r2SCAN run on KRu4O8 [I4/m] finished: (ρλ)_max (worst transport axis) = 529 ×10⁻¹⁶ Ω m²
r2SCAN run on CaMgAg4Zn2 [R-3m] finished: (ρλ)_max (worst transport axis) = 14.7 ×10⁻¹⁶ Ω m²
r2SCAN run on Mg4Ag5In [P4/mmm] finished: (ρλ)_max (worst transport axis) = 14.4 ×10⁻¹⁶ Ω m²
r²SCAN+rVV10 run on NbWTe4 [Cm] finished: (ρλ)_max (worst transport axis) = 90.1 ×10⁻¹⁶ Ω m²
r2SCAN run on Zr5FePb3 [P63/mcm] finished: (ρλ)_max (worst transport axis) = 44.2 ×10⁻¹⁶ Ω m², transport spin polarisation = -11 %
r2SCAN run on ErNiGa4 [Cmcm] finished: (ρλ)_max (worst transport axis) = 25.6 ×10⁻¹⁶ Ω m²
r2SCAN run on Y2MgPt3Si4 [P-4m2] finished: (ρλ)_max (worst transport axis) = 39.5 ×10⁻¹⁶ Ω m²
r2SCAN run on Mg3TiPd12 [P4/mmm] finished: (ρλ)_max (worst transport axis) = 17.5 ×10⁻¹⁶ Ω m²
r2SCAN run on Y6Cu2S [P21/c] finished: (ρλ)_max (worst transport axis) = 51.7 ×10⁻¹⁶ Ω m², transport spin polarisation = -15 %
r2SCAN run on Sr5Zn4Ga [P4/mmm] finished: (ρλ)_max (worst transport axis) = 23.4 ×10⁻¹⁶ Ω m²
r2SCAN run on Zr3Pd2CuZn3 [P-62m] finished: (ρλ)_max (worst transport axis) = 31.2 ×10⁻¹⁶ Ω m²
r2SCAN run on Y4IrSe3 [Cmmm] finished: (ρλ)_max (worst transport axis) = 143 ×10⁻¹⁶ Ω m²
r²SCAN+rVV10 run on La6Bi3SbTe2 [C2/m] finished: (ρλ)_max (worst transport axis) = 30.9 ×10⁻¹⁶ Ω m²
r2SCAN run on LaAl2 [P63/mmc] finished: (ρλ)_max (worst transport axis) = 17.2 ×10⁻¹⁶ Ω m²
r2SCAN run on Ca6O5F [C2/m] finished: (ρλ)_max (worst transport axis) = 30.0 ×10⁻¹⁶ Ω m²
r2SCAN run on NiCu2Sn4 [C2/m] finished: (ρλ)_max (worst transport axis) = 14.1 ×10⁻¹⁶ Ω m²
r²SCAN+rVV10 run on Ce4GePo3 [I4/mmm] finished: (ρλ)_max (worst transport axis) = 31.8 ×10⁻¹⁶ Ω m², transport spin polarisation = -12 %
r2SCAN run on W2Co3Rh3 [Pm] finished: (ρλ)_max (worst transport axis) = 24.5 ×10⁻¹⁶ Ω m²
r2SCAN run on Zr5Sn3Si [P63/mcm] finished: (ρλ)_max (worst transport axis) = 34.7 ×10⁻¹⁶ Ω m²
r2SCAN run on CaY2Ni4Al2 [C2/m] finished: (ρλ)_max (worst transport axis) = 27.7 ×10⁻¹⁶ Ω m²
r2SCAN run on Mn3Pt12Sn [P4/mmm] finished: (ρλ)_max (worst transport axis) = 18.7 ×10⁻¹⁶ Ω m², transport spin polarisation = 6 %
r2SCAN run on Ca2Pt3AuZn4 [P-4m2] finished: (ρλ)_max (worst transport axis) = 17.1 ×10⁻¹⁶ Ω m²
r2SCAN run on HfIrZn11 [C2/m] finished: (ρλ)_max (worst transport axis) = 20.0 ×10⁻¹⁶ Ω m²
r2SCAN run on La2YCoIn [P4/mmm] finished: (ρλ)_max (worst transport axis) = 26.3 ×10⁻¹⁶ Ω m²